DFT results

Task: estimate the r²SCAN result for Hf3Nb3Al2 (Pmmm) (remark: metallic, and in good metals electrons carry most of the heat).
Answer: Pugh's ratio B/G 2.38, longitudinal speed of sound 4.70 km/s, transverse wave speed c_T 2.44 km/s, Debye sound velocity v_D 2.73 km/s, Debye temperature θ_D 306 K and κ_L,min 0.76 W/m-K

Q: What does r²SCAN give for perovskite TaKO3?
A: The Pugh's ratio B/G is 1.55, the longitudinal speed of sound is 7.46 km/s, the transverse wave speed c_T is 4.40 km/s, the Debye sound velocity v_D is 4.87 km/s, the Debye temperature θ_D is 621 K and the κ_L,min is 1.7 W/m-K.
As measured, it has a Debye temperature of 311 K (single crystal).

Task: estimate the r²SCAN result for VPt2Al4 (R-3m) (remark: metallic, and in good metals electrons carry most of the heat).
Answer: Pugh's ratio B/G 1.84, longitudinal speed of sound 5.71 km/s, transverse wave speed c_T 3.20 km/s, Debye sound velocity v_D 3.56 km/s, Debye temperature θ_D 426 K and κ_L,min 1.1 W/m-K

Task: estimate the r²SCAN result for In3TiSc4 (#139) (remark: metallic, and in good metals electrons carry most of the heat).
Answer: Pugh's ratio B/G 2.07, longitudinal speed of sound 4.79 km/s, transverse wave speed c_T 2.60 km/s, Debye sound velocity v_D 2.90 km/s, Debye temperature θ_D 308 K and κ_L,min 0.71 W/m-K

Task: estimate the r²SCAN result for Co2Rh2Ir3 (C2/m) (remark: metallic, and in good metals electrons carry most of the heat).
Answer: Pugh's ratio B/G 1.77, longitudinal speed of sound 5.58 km/s, transverse wave speed c_T 3.17 km/s, Debye sound velocity v_D 3.52 km/s, Debye temperature θ_D 443 K and κ_L,min 1.2 W/m-K

Q: What does r²SCAN give for IrLuGe (#62) (remark: metallic, and in good metals electrons carry most of the heat)?
A: The Pugh's ratio B/G is 2.04, the longitudinal speed of sound is 4.35 km/s, the transverse wave speed c_T is 2.37 km/s, the Debye sound velocity v_D is 2.64 km/s, the Debye temperature θ_D is 301 K and the κ_L,min is 0.74 W/m-K.

Task: estimate the r²SCAN result for PtIrNi2 (#123) (remark: metallic, and in good metals electrons carry most of the heat).
Answer: Pugh's ratio B/G 2.21, longitudinal speed of sound 4.99 km/s, transverse wave speed c_T 2.65 km/s, Debye sound velocity v_D 2.97 km/s, Debye temperature θ_D 378 K and κ_L,min 1.0 W/m-K

Task: estimate the r²SCAN result for CuBSe2 (#33).
Answer: Pugh's ratio B/G 1.73, longitudinal speed of sound 5.47 km/s, transverse wave speed c_T 3.13 km/s, Debye sound velocity v_D 3.47 km/s, Debye temperature θ_D 403 K and κ_L,min 0.99 W/m-K